First-principles data

| compound | symmetry | functional | result |
|---|---|---|---|
| Y₅InGe₂ | I4/mcm, tetragonal | DFT (r2SCAN) | Y 4d PDOS per atom integrated over occupied states 1.9; mean energy of the filled yttrium 4d states measured from the Fermi level -1.85 eV; In 5s PDOS per atom integrated over occupied states 1.2; mean energy of the filled indium 5s states measured from the Fermi level -5.75 eV; In 5p PDOS per atom integrated over occupied states 2.8; mean energy of the filled indium 5p states measured from the Fermi level -1.50 eV |
| GaMoF₆ | R3̄, rhombohedral | r²SCAN+U | F 2p PDOS per atom integrated over occupied states 5.6; occupied F 2p band centre relative to the VBM -4.27 eV |
| La4PdN | C2/c | DFT (r2SCAN) | N 2p PDOS per atom integrated over occupied states 3.9; mean energy of the filled nitrogen 2p states measured from the Fermi level -3.33 eV |
| C₂₂H₃₀N₂O₁₂ | P1̄, triclinic | r²SCAN+rVV10 | N 2p PDOS per atom integrated over occupied states 3.0; occupied N 2p band centre relative to the VBM -6.70 eV |
| Ca₄SnBi₂ | C2/m, monoclinic | r²SCAN+rVV10 | Bi 6p PDOS per atom integrated over occupied states 4.6; mean energy of the filled bismuth 6p states measured from the Fermi level -2.36 eV |
| HfZrNiIr | F4̄3m, cubic | DFT (r2SCAN) | Ir 5d PDOS per atom integrated over occupied states 7.9; mean energy of the filled iridium 5d states measured from the Fermi level -3.78 eV |
| BaLa₂Cr₂O₇ | I4/mmm, tetragonal | r²SCAN+U | Cr 3d PDOS per atom integrated over occupied states 4.1; occupied Cr 3d band centre relative to the VBM -2.43 eV; O 2p PDOS per atom integrated over occupied states 5.0; occupied O 2p band centre relative to the VBM -3.04 eV |
| YRuIrGa₂ | I4̄m2, tetragonal | DFT (r2SCAN) | Y 4d PDOS per atom integrated over occupied states 1.8; mean energy of the filled yttrium 4d states measured from the Fermi level -2.66 eV; Ru 4d PDOS per atom integrated over occupied states 7.5; mean energy of the filled ruthenium 4d states measured from the Fermi level -1.83 eV; Ir 5d PDOS per atom integrated over occupied states 8.1; mean energy of the filled iridium 5d states measured from the Fermi level -2.56 eV |
| Cd₃BeO₄ | Pmn2₁, orthorhombic | DFT (r2SCAN) | Cd 4d PDOS per atom integrated over occupied states 9.9; occupied Cd 4d band centre relative to the VBM -6.61 eV; O 2p PDOS per atom integrated over occupied states 5.2; occupied O 2p band centre relative to the VBM -2.05 eV |
| Tl₃InGa₂I₆ | C2/m, monoclinic | r²SCAN+rVV10 | Tl 6s PDOS per atom integrated over occupied states 2.0; occupied Tl 6s band centre relative to the VBM -4.84 eV; Tl 6p PDOS per atom integrated over occupied states 1.0; In 5s PDOS per atom integrated over occupied states 1.9; occupied In 5s band centre relative to the VBM -2.98 eV; In 5p PDOS per atom integrated over occupied states 1.0 |
| Ho₃Au₃Sb₄ | I4̄3d, cubic | DFT (r2SCAN) | Sb 5p PDOS per atom integrated over occupied states 3.7; occupied Sb 5p band centre relative to the VBM -2.74 eV |
| Sc4Ta2C3S3 | C2/c | DFT (r2SCAN) | S 3p PDOS per atom integrated over occupied states 4.7; mean energy of the filled sulfur 3p states measured from the Fermi level -4.74 eV |
| ScPdSi | Pnma, orthorhombic | DFT (r2SCAN) | Sc 3d PDOS per atom integrated over occupied states 1.8; mean energy of the filled scandium 3d states measured from the Fermi level -2.14 eV; Pd 4d PDOS per atom integrated over occupied states 9.2; mean energy of the filled palladium 4d states measured from the Fermi level -4.03 eV; Si 3p PDOS per atom integrated over occupied states 3.2; mean energy of the filled silicon 3p states measured from the Fermi level -3.10 eV |
| AgHg₂O₂(NO₃) | Pnma, orthorhombic | r²SCAN+rVV10 | Ag 4d PDOS per atom integrated over occupied states 9.9; occupied Ag 4d band centre relative to the VBM -1.99 eV; Hg 5d PDOS per atom integrated over occupied states 9.7; occupied Hg 5d band centre relative to the VBM -6.11 eV; N 2p PDOS per atom integrated over occupied states 1.8; occupied N 2p band centre relative to the VBM -9.13 eV |
| Zr₂Ir₅Sn | Pbam, orthorhombic | DFT (r2SCAN) | Sn 5p PDOS per atom integrated over occupied states 2.8; mean energy of the filled tin 5p states measured from the Fermi level -4.44 eV |
| B2 AuZn | - | DFT (r2SCAN) | Au 5d PDOS per atom integrated over occupied states 9.8; mean energy of the filled gold 5d states measured from the Fermi level -5.15 eV; Zn 3d PDOS per atom integrated over occupied states 10; mean energy of the filled zinc 3d states measured from the Fermi level -7.94 eV |
| C13H22N2O | P-1 | r²SCAN+rVV10 | N 2p PDOS per atom integrated over occupied states 3.9; occupied N 2p band centre relative to the VBM -4.53 eV |
| NaGd₂CuS₄ | Cmcm, orthorhombic | DFT (r2SCAN) | Gd 5d PDOS per atom integrated over occupied states 1.9; Gd 4f PDOS per atom integrated over occupied states 7.1; occupied Gd 4f band centre relative to the VBM -4.75 eV; Cu 3d PDOS per atom integrated over occupied states 9.7; occupied Cu 3d band centre relative to the VBM -1.81 eV; S 3p PDOS per atom integrated over occupied states 4.8 |
| RhZn₁₃ | C2/m, monoclinic | DFT (r2SCAN) | Rh 4d PDOS per atom integrated over occupied states 8.9; mean energy of the filled rhodium 4d states measured from the Fermi level -3.09 eV; Zn 3d PDOS per atom integrated over occupied states 10; mean energy of the filled zinc 3d states measured from the Fermi level -7.96 eV |
| SrBi₄Cu₃O₁₂ | Im3̄, cubic | r²SCAN+U | Bi 6s PDOS per atom integrated over occupied states 1.4; mean energy of the filled bismuth 6s states measured from the Fermi level -9.15 eV; Bi 6p PDOS per atom integrated over occupied states 1.2; mean energy of the filled bismuth 6p states measured from the Fermi level -5.18 eV; Cu 3d PDOS per atom integrated over occupied states 9.2; mean energy of the filled copper 3d states measured from the Fermi level -4.33 eV |
| Y₂HfNbN₄ | P2/m, monoclinic | DFT (r2SCAN) | Y 4d PDOS per atom integrated over occupied states 1.6; mean energy of the filled yttrium 4d states measured from the Fermi level -4.09 eV; Hf 5d PDOS per atom integrated over occupied states 2.2; mean energy of the filled hafnium 5d states measured from the Fermi level -4.64 eV; Nb 4d PDOS per atom integrated over occupied states 3.4; mean energy of the filled niobium 4d states measured from the Fermi level -3.79 eV |
| La₃Si₂O₈Cl | C2/c, monoclinic | DFT (r2SCAN) | O 2p PDOS per atom integrated over occupied states 5.0; occupied O 2p band centre relative to the VBM -1.82 eV; Cl 3p PDOS per atom integrated over occupied states 5.4; occupied Cl 3p band centre relative to the VBM -1.44 eV |
| K3CeP2 | Ibam | r²SCAN+rVV10 | K 3p PDOS per atom integrated over occupied states 6.0; occupied K 3p band centre relative to the VBM -15.39 eV; Ce 5d PDOS per atom integrated over occupied states 2.1; Ce 4f PDOS per atom integrated over occupied states 1.2; occupied Ce 4f band centre relative to the VBM -0.19 eV; P 3p PDOS per atom integrated over occupied states 4.3 |
| Fe₂(SeO₃)₃·H₂O | P2₁/c, monoclinic | r²SCAN+U | Fe 3d PDOS per atom integrated over occupied states 5.6; occupied Fe 3d band centre relative to the VBM -5.72 eV; H 1s PDOS per atom integrated over occupied states 0.3; occupied H 1s band centre relative to the VBM -7.48 eV; Se 4p PDOS per atom integrated over occupied states 2.1; occupied Se 4p band centre relative to the VBM -4.76 eV |
| HfZr₃Bi₂As₂ | P3m1, trigonal | DFT (r2SCAN) | Hf 5d PDOS per atom integrated over occupied states 3.1; mean energy of the filled hafnium 5d states measured from the Fermi level -2.82 eV; Zr 4d PDOS per atom integrated over occupied states 3.1; mean energy of the filled zirconium 4d states measured from the Fermi level -2.55 eV; Bi 6s PDOS per atom integrated over occupied states 1.6; mean energy of the filled bismuth 6s states measured from the Fermi level -11.26 eV |
| Sr₂NiPd₃Sn₄ | P4̄m2, tetragonal | DFT (r2SCAN) | Ni 3d PDOS per atom integrated over occupied states 9.0; mean energy of the filled nickel 3d states measured from the Fermi level -1.52 eV; Pd 4d PDOS per atom integrated over occupied states 9.4; mean energy of the filled palladium 4d states measured from the Fermi level -3.34 eV; Sn 5s PDOS per atom integrated over occupied states 1.5; mean energy of the filled tin 5s states measured from the Fermi level -7.52 eV |
| Sc₃Pd₁₂Sb | P4/mmm, tetragonal | DFT (r2SCAN) | Sb 5p PDOS per atom integrated over occupied states 3.0; mean energy of the filled antimony 5p states measured from the Fermi level -4.96 eV |
| YSc₅Rh₄ | P4/mmm, tetragonal | DFT (r2SCAN) | Y 4d PDOS per atom integrated over occupied states 2.3; mean energy of the filled yttrium 4d states measured from the Fermi level -0.96 eV; Sc 3d PDOS per atom integrated over occupied states 1.7; mean energy of the filled scandium 3d states measured from the Fermi level -2.41 eV; Rh 4d PDOS per atom integrated over occupied states 8.4; mean energy of the filled rhodium 4d states measured from the Fermi level -2.95 eV |
| In₄Ga₂Bi₃ | P1̄, triclinic | r²SCAN+rVV10 | Bi 6s PDOS per atom integrated over occupied states 1.8; mean energy of the filled bismuth 6s states measured from the Fermi level -10.65 eV; Bi 6p PDOS per atom integrated over occupied states 3.0; mean energy of the filled bismuth 6p states measured from the Fermi level -2.93 eV |
| MgRu₂Ga₂ | P4/mbm, tetragonal | DFT (r2SCAN) | Ru 4d PDOS per atom integrated over occupied states 7.7; mean energy of the filled ruthenium 4d states measured from the Fermi level -1.98 eV; Ga 4s PDOS per atom integrated over occupied states 1.1; mean energy of the filled gallium 4s states measured from the Fermi level -6.97 eV; Ga 4p PDOS per atom integrated over occupied states 2.2; mean energy of the filled gallium 4p states measured from the Fermi level -3.39 eV |
| Zn₂GaV₃O₁₁ | P1̄, triclinic | DFT (r2SCAN) | Zn 3d PDOS per atom integrated over occupied states 9.9; occupied Zn 3d band centre relative to the VBM -4.06 eV; Ga 4s PDOS per atom integrated over occupied states 0.5; occupied Ga 4s band centre relative to the VBM -6.19 eV; Ga 4p PDOS per atom integrated over occupied states 0.7; occupied Ga 4p band centre relative to the VBM -4.20 eV |
| (NH₄)₂S₂O₈ | P2₁/c, monoclinic | r²SCAN+rVV10 | N 2p PDOS per atom integrated over occupied states 4.2; occupied N 2p band centre relative to the VBM -6.58 eV; H 1s PDOS per atom integrated over occupied states 0.4; occupied H 1s band centre relative to the VBM -6.80 eV; S 3p PDOS per atom integrated over occupied states 1.3; occupied S 3p band centre relative to the VBM -5.82 eV |